Crystal & Symmetry & Theory & Remark & Result \\
\hline
orthorhombic TbCrO$_{3}$ & - & r2SCAN+U & - & unit cell volume 220.2 Å³; number of atoms in the cell 20 \\
CuInSSe & R3m & PET-MAD-S 1.6 (machine-learned potential) & - & unit cell volume (hexagonal axes) 272.0 Å³; number of atoms in the cell 12; volume per atom 22.67 Å³ \\
InBi & P4/nmm & PBEsol & doubtful: it relaxed to a cell whose proportions differ from the given one's by over 8% & unit cell volume 117.2 Å³; number of formula units Z 2; volume per atom 29.29 Å³ \\
Ni$_{3}$CuAl$_{4}$ & R$\bar{3}$m & SevenNet-l3i5 (machine-learned potential) & - & unit cell volume (hexagonal axes) 294.1 Å³; number of atoms in the cell 24 \\
MoPdSi$_{2}$ & P4/mmm & PBE & - & unit cell volume 56.76 Å³; number of formula units Z 1 \\
Cs(NO$_{3}$)$_{2}$ & C2/c & r2SCAN & - & unit cell volume 610.2 Å³; number of formula units Z 4 \\
ZrWGe$_{2}$Si$_{2}$ & C2 & PBEsol & - & unit cell volume (Z = 2) 186.0 Å³; volume per atom 15.50 Å³ \\
La$_{8}$P$_{4}$Se$_{3}$ & C2/m & HSE06 & - & unit cell volume 880.2 Å³; number of atoms in the cell 30; volume per atom 29.34 Å³ \\
W$_{2}$Co$_{3}$NiSi$_{6}$ & R3m & PBEsol & - & unit cell volume (hexagonal axes) 480.0 Å³; number of atoms in the cell 36 \\
rutile TiO$_{2}$ & P4$_{2}$/mnm & MACE-MPA-0 (machine-learned potential) & - & unit cell volume (6 atoms) 64.08 Å³; volume per atom 10.68 Å³ \\
Zr3Pt & Cmcm & r2SCAN & - & unit cell volume (16 atoms) 341.4 Å³ \\
Cu$_{2}$InAlS$_{4}$ & I$\bar{4}$2m & OFR2 & - & unit cell volume 311.1 Å³; number of formula units Z 2; volume per atom 19.44 Å³ \\
orthorhombic CaFeO$_{3}$ & - & r2SCAN+U & - & unit cell volume (Z = 4) 214.4 Å³ \\
Pd$_{6}$TlBBi & P$\bar{6}$ & PBEsol & - & unit cell volume 141.5 Å³; number of formula units Z 1; volume per atom 15.72 Å³ \\
K$_{2}$Li$_{2}$ThS$_{4}$ & C2/m & optB86b-vdW & - & unit cell volume 429.9 Å³; number of atoms in the cell 18 \\
PuBr2Cl5 & C2/m & r2SCAN+rVV10 & - & unit cell volume 529.0 Å³; number of atoms in the cell 16; volume per atom 33.06 Å³ \\
Ti3LaB & Pm-3m & LDA & - & unit cell volume 85.25 Å³; number of formula units Z 1; volume per atom 17.05 Å³ \\
HfZr3C4 & Pm-3m & r2SCAN & - & unit cell volume (8 atoms) 103.4 Å³ \\
orthorhombic GeS & Pnma & LDA & - & unit cell volume 152.2 Å³; number of atoms in the cell 8; volume per atom 19.02 Å³ \\
WRe4Al & F-43m & vdW-DF-cx & - & unit cell volume 377.0 Å³; number of formula units Z 4 \\
FrMnSb & P4/nmm & SOGGA & - & unit cell volume (Z = 2) 194.4 Å³ \\
MgCoO$_{2}$ & Fd$\bar{3}$m & r2SCAN+U & - & unit cell volume 607.4 Å³; number of formula units Z 16 \\
Li2RuO3 & C2/m & r2SCAN & - & unit cell volume (24 atoms) 211.4 Å³ \\
Y$_{2}$Al$_{2}$BN$_{5}$ & R3m & PBE & - & unit cell volume (hexagonal axes) 380.3 Å³; number of atoms in the cell 30 \\